Computed values

[DFT-HSE06] monoclinic CuInW2O8 (C2/c, #15), fluorine at the oxygen position, at (0.13, 0.32, 0.1), Wyckoff 8f: transition level above valence band (+1/0) = 0.96 eV, transition level below conduction band (+1/0) = 0.73 eV, transition level above valence band (0/-1) = 1.41 eV, transition level below conduction band (0/-1) = 0.27 eV
[DFT-HSE06] polar orthorhombic ZrO2, antimony at the zirconium position: transition level above valence band (+1/-1) = 3.23 eV, transition level below conduction band (+1/-1) = 2.27 eV
[r2SCAN with HSE06 band edges] hexagonal BaAl(BO3)F2 (P-62c, #190), boron vacancy: transition level above valence band (+2/+1) = 1.70 eV, transition level below conduction band (+2/+1) = 6.60 eV, transition level above valence band (+1/-1) = 2.99 eV, transition level below conduction band (+1/-1) = 5.31 eV, transition level above valence band (-1/-2) = 4.12 eV, transition level below conduction band (-1/-2) = 4.18 eV
[r2SCAN+rVV10 with HSE06 band edges] tetragonal Mg2CdZn2Te5 (I-4m2, #119), nitrogen at the tellurium position, direct coordinates 0 0.5 0.25, Wyckoff symbol 2c: transition level above valence band (0/-1) = 0.12 eV, transition level below conduction band (0/-1) = 2.21 eV
[r2SCAN with HSE06 band edges] monoclinic Cu2Ga2SeS3 (C2, #5), sulfur vacancy, direct coordinates 0.25 0.24 0.25, Wyckoff symbol 4c (remark: further charges may be stable): transition level above valence band (0/-1) = 1.46 eV, transition level below conduction band (0/-1) = 0.47 eV, transition level above valence band (-1/-2) = 1.78 eV, transition level below conduction band (-1/-2) = 0.15 eV
[DFT-HSE06] rutile TiO2 (P42/mnm), F on O's site next to a vacancy of Ti (remark: sensitive to the host's soft mode; F_O–v_Ti(+2) can rearrange into a lower defect; the host may rearrange around F_O–v_Ti(+2); a lower state of F_O–v_Ti(+2) may be missing; the host may rearrange around F_O–v_Ti(+1); F_O–v_Ti can rearrange into a lower defect): transition level above valence band (+2/+1) = 0.36 eV, transition level below conduction band (+2/+1) = 3.02 eV
[DFT-HSE06] zircon-type HfSiO4, boron at the silicon position adjacent to nitrogen at the oxygen position: transition level above valence band (-1/-2) = 3.54 eV, transition level below conduction band (-1/-2) = 3.70 eV
[DFT-HSE06] orthorhombic Bi4Cu4S9 (Pnma, #62), chlorine at the sulfur position, direct coordinates 0.03 0.25 0.88, Wyckoff symbol 4c: transition level above valence band (+1/-1) = 1.32 eV, transition level below conduction band (+1/-1) = 0.22 eV
[DFT-HSE06] HfZrO4 (Pc, #7), tantalum at the hafnium position adjacent to yttrium at the hafnium position, modeled as an ordered alloy: transition level above valence band (+1/0) = 0.41 eV, transition level below conduction band (+1/0) = 5.17 eV, transition level above valence band (0/-1) = 4.83 eV, transition level below conduction band (0/-1) = 0.75 eV
[r2SCAN+rVV10 with HSE06 band edges] WO(P2O7) (C2/m), O vacancy, site 8j at 0.11 0.26 0.11 (remark: further charges may be stable): transition level above valence band (+2/+1) = 2.25 eV, transition level below conduction band (+2/+1) = 1.35 eV
[r2SCAN with HSE06 band edges] orthorhombic YMoB4 (Pbam, #55), boron vacancy, 4h position, fractional coordinates 0.21, 0.81, 0.5: transition level above valence band (+1/0) = 0.29 eV, transition level below conduction band (+1/0) = 0.24 eV
[DFT-HSE06] monoclinic HfO2 (P21/c, #14), magnesium at the hafnium position adjacent to strontium at the hafnium position (remark: the host may rearrange around Mg_Hf–Sr_Hf(0); the host may rearrange around Mg_Hf–Sr_Hf(-2)): transition level above valence band (0/-2) = 1.20 eV, transition level below conduction band (0/-2) = 4.49 eV